Calculated properties

## tetragonal CH₂N₄O (space group P4₁2₁2, tetragonal)
r²SCAN+rVV10 results
Bader partial charge averaged over C sites: 1.99 e
Bader partial charge averaged over H sites: 0.56 e
Bader partial charge averaged over O sites: -1.28 e
Bader partial charge averaged over N sites: -0.46 e

## monoclinic NaZn₃H₂As₃O₁₂ (space group C2/c, monoclinic)
r2SCAN results
Bader partial charge averaged over Na sites: 0.89 e
Bader partial charge averaged over Zn sites: 1.44 e
Bader partial charge averaged over H sites: 0.67 e
Bader partial charge averaged over As sites: 2.84 e
Bader partial charge averaged over O sites: -1.26 e

## monoclinic Ca₃As₂F (space group C2/c, monoclinic)
r2SCAN results
Bader partial charge averaged over Ca sites: 1.46 e
Bader partial charge averaged over As sites: -1.75 e
Bader partial charge averaged over F sites: -0.88 e

## tetragonal ordered BaMg₂In₁.₅Al₀.₅ (space group P4̄m2, tetragonal)
r2SCAN results
Bader partial charge averaged over Ba sites: 1.20 e
Bader partial charge averaged over Mg sites: 1.26 e
Bader partial charge averaged over In sites: -2.04 e
Bader partial charge averaged over Al sites: -1.30 e